Simulation summary

| Formula | Symmetry | Method | Remark | Result |
|---|---|---|---|---|
| amorphous 32.9In2O3·37.8ZnO·22.4ZrO2·7Ga2O3 | - | r2SCAN+rVV10 | a learned potential made the glass | dens. 6.18 g/cm^3 |
| monoclinic LiEuBO3 | C2/m | HSE06 | - | theoretical Eg^dir 1.97 eV |